Simulation summary

Compound, Symmetry, Method, Remark, Result
RhLi₃H₄, Cmcm, r2SCAN with spin–orbit coupling, "The undoped crystal's own electrons and holes change the coefficient by 10 μV/K or more up to 10¹⁹ per cm³ at 600 K and up to 10²⁰ at 900 K, and the second set's often at heavier doping and lower temperature too. Those values, of which some even have their sign reversed, hang on the gap, and on giving electrons and holes the same relaxation time. r2SCAN usually makes a gap too narrow. HSE06 gives these bands a gap of 1.00 eV", Seebeck coefficient along a at zero doping and T = 300 K -120 μV/K; Seebeck coefficient along a at zero doping and T = 600 K -32 μV/K; Seebeck coefficient along a at zero doping and T = 900 K -13 μV/K; Seebeck coefficient S_b of the undoped material at 300 K -886 μV/K; Seebeck coefficient S_b of the undoped material at 600 K -481 μV/K; Seebeck coefficient S_b of the undoped material at 900 K -353 μV/K
Ba₃Sb₂O, Pbam, r2SCAN with spin–orbit coupling, "The undoped crystal's own electrons and holes change the coefficient by 10 μV/K or more up to 10¹⁸ per cm³ at 600 K and up to 10¹⁹ at 900 K, and the second set's often at heavier doping and lower temperature too. Those values, of which some even have their sign reversed, hang on the gap, and on giving electrons and holes the same relaxation time. r2SCAN usually makes a gap too narrow. HSE06 gives these bands a gap of 0.90 eV", thermoelectric power of the undoped crystal at 300 K -225 μV/K; thermoelectric power of the undoped crystal at 600 K -123 μV/K
Bi₄Ca₃Ba₂, P2₁/c, HSE06 with spin–orbit coupling, -, undoped Seebeck coefficient along the third-best conducting direction at 300 K -270 μV/K; undoped Seebeck coefficient along the third-best conducting direction at 600 K -145 μV/K; undoped Seebeck coefficient along the third-best conducting direction at 900 K -123 μV/K
Cd3ZnTe4, I-42m, HSE06 with spin–orbit coupling, -, thermoelectric power of the undoped crystal at 900 K -512 μV/K
Rh2(SO4)3, R-3, r2SCAN with spin–orbit coupling, "The holes are so heavy that they may hop rather than move in bands, which the calculation assumes", Seebeck coefficient along a at zero doping and T = 900 K -409 μV/K; intrinsic Seebeck coefficient along the c axis at 900 K -712 μV/K
HgCdTe2, Cm, r2SCAN with spin–orbit coupling, "The undoped crystal's own electrons and holes change the coefficient by 10 μV/K or more up to 10¹⁸ per cm³ at 300 K, up to 10¹⁹ at 600 K and up to 10¹⁹ at 900 K, and the second set's often at heavier doping and lower temperature too. Those values, of which some even have their sign reversed, hang on the gap, and on giving electrons and holes the same relaxation time. r2SCAN usually makes a gap too narrow. HSE06 gives these bands a gap of 0.46 eV", undoped Seebeck coefficient along the third-best conducting direction at 300 K -144 μV/K; undoped Seebeck coefficient along the third-best conducting direction at 600 K -97 μV/K; undoped Seebeck coefficient along the third-best conducting direction at 900 K -80 μV/K
Mo₃Te₂S₄, P3m1, HSE06 with spin–orbit coupling, -, thermoelectric power of the undoped crystal at 300 K 4 μV/K; thermoelectric power of the undoped crystal at 600 K -2 μV/K; thermoelectric power of the undoped crystal at 900 K -10 μV/K
Be₁₇Zr₂, R3̄m, r2SCAN with spin–orbit coupling, "The undoped crystal's own electrons and holes change the coefficient by 10 μV/K or more up to 10²¹ per cm³ at 300 K, up to 10²¹ at 600 K and up to 10²¹ at 900 K, and the second set's often at heavier doping and lower temperature too. Those values hang on the overlap, and on giving electrons and holes the same relaxation time", Seebeck coefficient along a at zero doping and T = 300 K 5 μV/K; Seebeck coefficient along a at zero doping and T = 600 K 8 μV/K; Seebeck coefficient along a at zero doping and T = 900 K 11 μV/K; intrinsic Seebeck coefficient along the c axis at 300 K -3 μV/K; intrinsic Seebeck coefficient along the c axis at 600 K -5 μV/K; intrinsic Seebeck coefficient along the c axis at 900 K -5 μV/K
InLaSe₂, Amm2, r2SCAN with spin–orbit coupling, "The undoped crystal's own electrons and holes change the coefficient by 10 μV/K or more up to 10¹⁸ per cm³ at 300 K, up to 10¹⁹ at 600 K and up to 10²⁰ at 900 K, and the second set's often at heavier doping and lower temperature too. Those values hang on the gap, and on giving electrons and holes the same relaxation time. r2SCAN usually makes a gap too narrow. HSE06 gives these bands a gap of 0.32 eV", thermoelectric power of the undoped crystal at 300 K 61 μV/K; thermoelectric power of the undoped crystal at 600 K 56 μV/K; thermoelectric power of the undoped crystal at 900 K 59 μV/K
BiLuO₄, P2/c, r2SCAN with spin–orbit coupling, "The undoped crystal's own electrons and holes change the coefficient by 10 μV/K or more up to 10¹⁹ per cm³ at 900 K, and the second set's often at heavier doping and lower temperature too. Those values, of which some even have their sign reversed, hang on the gap, and on giving electrons and holes the same relaxation time. r2SCAN usually makes a gap too narrow. HSE06 gives these bands a gap of 2.06 eV", thermoelectric power of the undoped crystal at 600 K -640 μV/K; thermoelectric power of the undoped crystal at 900 K -436 μV/K
tetragonal AuCsBr₃ perovskite, -, HSE06 with spin–orbit coupling, -, Seebeck coefficient along a at zero doping and T = 600 K -24 μV/K; Seebeck coefficient along a at zero doping and T = 900 K -15 μV/K; intrinsic Seebeck coefficient along the c axis at 600 K 770 μV/K; intrinsic Seebeck coefficient along the c axis at 900 K 565 μV/K
ordered Ba₀.₅Ca₀.₅As, P6̄2m, HSE06 with spin–orbit coupling, -, thermoelectric power of the undoped crystal at 300 K -430 μV/K; thermoelectric power of the undoped crystal at 600 K -294 μV/K; thermoelectric power of the undoped crystal at 900 K -249 μV/K
TiSi2-type Al₂Ru, -, r2SCAN with spin–orbit coupling, "The undoped crystal's own electrons and holes change the coefficient by 10 μV/K or more up to 10¹⁸ per cm³ at 300 K, up to 10¹⁹ at 600 K and up to 10¹⁹ at 900 K, and the second set's often at heavier doping and lower temperature too. Those values hang on the gap, and on giving electrons and holes the same relaxation time. HSE06 gives these bands a gap of 0.58 eV", thermoelectric power of the undoped crystal at 300 K 202 μV/K; thermoelectric power of the undoped crystal at 600 K 110 μV/K; thermoelectric power of the undoped crystal at 900 K 74 μV/K
RhB, P63/mmc, HSE06 with spin–orbit coupling, -, thermoelectric power of the undoped crystal at 300 K 0 μV/K; thermoelectric power of the undoped crystal at 600 K 0 μV/K; thermoelectric power of the undoped crystal at 900 K 0 μV/K
stibnite Sb₂S₃, -, HSE06 with spin–orbit coupling, -, Seebeck coefficient along a at zero doping and T = 900 K 282 μV/K; Seebeck coefficient S_b of the undoped material at 900 K -700 μV/K
tellurobismuthite (Bi₂Te₃), -, HSE06 with spin–orbit coupling, -, thermoelectric power of the undoped crystal at 300 K 30 μV/K
Sc₂O₂Se, P6₃/mmc, r2SCAN with spin–orbit coupling, -, Seebeck coefficient along a at zero doping and T = 900 K 154 μV/K; intrinsic Seebeck coefficient along the c axis at 900 K -675 μV/K
NiY₆Br₁₀, P1̄, HSE06 with spin–orbit coupling, -, Seebeck coefficient S of the undoped material in its most conductive direction at 600 K -237 μV/K; Seebeck coefficient S of the undoped material in its most conductive direction at 900 K -348 μV/K; thermoelectric power of the undoped crystal along its second-best conducting axis at 600 K -442 μV/K; thermoelectric power of the undoped crystal along its second-best conducting axis at 900 K -284 μV/K; undoped Seebeck coefficient along the third-best conducting direction at 600 K -412 μV/K; undoped Seebeck coefficient along the third-best conducting direction at 900 K -330 μV/K
GaTe, R3m, HSE06 with spin–orbit coupling, -, Seebeck coefficient along a at zero doping and T = 600 K -453 μV/K; Seebeck coefficient along a at zero doping and T = 900 K -355 μV/K; intrinsic Seebeck coefficient along the c axis at 600 K 334 μV/K; intrinsic Seebeck coefficient along the c axis at 900 K 240 μV/K
SnCaS₂, P2₁/m, r2SCAN with spin–orbit coupling, "The undoped crystal's own electrons and holes change the coefficient by 10 μV/K or more up to 10¹⁸ per cm³ at 900 K, and the second set's often at heavier doping and lower temperature too. Those values hang on the gap, and on giving electrons and holes the same relaxation time. r2SCAN usually makes a gap too narrow. HSE06 gives these bands a gap of 0.81 eV", thermoelectric power of the undoped crystal at 300 K 181 μV/K; thermoelectric power of the undoped crystal at 600 K 124 μV/K; thermoelectric power of the undoped crystal at 900 K 94 μV/K
Pd₃Cs₂S₄, Fmmm, r2SCAN with spin–orbit coupling, "The undoped crystal's own electrons and holes change the coefficient by 10 μV/K or more up to 10¹⁸ per cm³ at 900 K, and the second set's often at heavier doping and lower temperature too. Those values hang on the gap, and on giving electrons and holes the same relaxation time. r2SCAN usually makes a gap too narrow. HSE06 gives these bands a gap of 2.35 eV", thermoelectric power of the undoped crystal at 900 K -659 μV/K
rocksalt GeSe, -, r2SCAN with spin–orbit coupling, "The undoped crystal's own electrons and holes change the coefficient by 10 μV/K or more up to 10¹⁸ per cm³ at 300 K, up to 10¹⁹ at 600 K and up to 10¹⁹ at 900 K, and the second set's often at heavier doping and lower temperature too. Those values hang on the gap, and on giving electrons and holes the same relaxation time. r2SCAN usually makes a gap too narrow. HSE06 gives these bands a gap of 0.14 eV", thermoelectric power of the undoped crystal at 300 K 58 μV/K; thermoelectric power of the undoped crystal at 600 K 41 μV/K; thermoelectric power of the undoped crystal at 900 K 28 μV/K
CsSb₂S₄, P1̄, r2SCAN with spin–orbit coupling, -, thermoelectric power of the undoped crystal at 900 K -386 μV/K
AuYBaTe₂Se, Cmcm, HSE06 with spin–orbit coupling, -, Seebeck coefficient along a at zero doping and T = 600 K 157 μV/K; Seebeck coefficient S_b of the undoped material at 600 K 280 μV/K; Seebeck coefficient S_b of the undoped material at 900 K 210 μV/K; intrinsic Seebeck coefficient along the c axis at 600 K 107 μV/K; intrinsic Seebeck coefficient along the c axis at 900 K 114 μV/K
ordered AgGaTe₁.₅Se₀.₅, C2, HSE06 with spin–orbit coupling, -, thermoelectric power of the undoped crystal at 600 K -605 μV/K; thermoelectric power of the undoped crystal at 900 K -407 μV/K
monoclinic CoSb₂, P2₁/c, HSE06 with spin–orbit coupling, -, thermoelectric power of the undoped crystal at 300 K 8 μV/K; thermoelectric power of the undoped crystal at 600 K 6 μV/K; thermoelectric power of the undoped crystal at 900 K 4 μV/K
BaPdS₂O₈, C2/m, r2SCAN with spin–orbit coupling, "The undoped crystal's own electrons and holes change the coefficient by 10 μV/K or more up to 10¹⁸ per cm³ at 900 K, and the second set's often at heavier doping and lower temperature too. Those values hang on the gap, and on giving electrons and holes the same relaxation time. r2SCAN usually makes a gap too narrow. HSE06 gives these bands a gap of 3.32 eV; The holes are so heavy that they may hop rather than move in bands, which the calculation assumes", thermoelectric power of the undoped crystal at 900 K -496 μV/K
MgAg₂SiTe₄, I4̄2m, r2SCAN with spin–orbit coupling, "The undoped crystal's own electrons and holes change the coefficient by 10 μV/K or more up to 10¹⁸ per cm³ at 900 K, and the second set's often at heavier doping and lower temperature too. Those values hang on the gap, and on giving electrons and holes the same relaxation time. r2SCAN usually makes a gap too narrow. HSE06 gives these bands a gap of 1.22 eV", Seebeck coefficient along a at zero doping and T = 600 K -331 μV/K; Seebeck coefficient along a at zero doping and T = 900 K -178 μV/K; intrinsic Seebeck coefficient along the c axis at 600 K -171 μV/K; intrinsic Seebeck coefficient along the c axis at 900 K 25 μV/K
ZrTe5, Cm, r2SCAN with spin–orbit coupling, "The undoped crystal's own electrons and holes change the coefficient by 10 μV/K or more up to 10¹⁸ per cm³ at 300 K, up to 10¹⁹ at 600 K and up to 10²⁰ at 900 K, and the second set's often at heavier doping and lower temperature too. Those values hang on the gap, and on giving electrons and holes the same relaxation time. r2SCAN usually makes a gap too narrow. HSE06 gives these bands a gap of 0.29 eV", thermoelectric power of the undoped crystal at 300 K 43 μV/K; thermoelectric power of the undoped crystal at 600 K 16 μV/K; thermoelectric power of the undoped crystal at 900 K 8 μV/K
ordered Hg₀.₅Cd₀.₅Se, Pmn2₁, HSE06 with spin–orbit coupling, -, thermoelectric power of the undoped crystal at 300 K -795 μV/K; thermoelectric power of the undoped crystal at 600 K -405 μV/K; thermoelectric power of the undoped crystal at 900 K -271 μV/K
cubic perovskite YbCsF₃, -, HSE06 with spin–orbit coupling, -, thermoelectric power of the undoped crystal at 900 K -595 μV/K
HgCu₂GeSeS₃, Cm, r2SCAN with spin–orbit coupling, "The undoped crystal's own electrons and holes change the coefficient by 10 μV/K or more up to 10¹⁸ per cm³ at 300 K, up to 10¹⁹ at 600 K and up to 10²⁰ at 900 K, and the second set's often at heavier doping and lower temperature too. Those values, of which some even have their sign reversed, hang on the gap, and on giving electrons and holes the same relaxation time. r2SCAN usually makes a gap too narrow. HSE06 gives these bands a gap of 0.95 eV", undoped Seebeck coefficient along the third-best conducting direction at 300 K -262 μV/K; undoped Seebeck coefficient along the third-best conducting direction at 600 K -118 μV/K; undoped Seebeck coefficient along the third-best conducting direction at 900 K -111 μV/K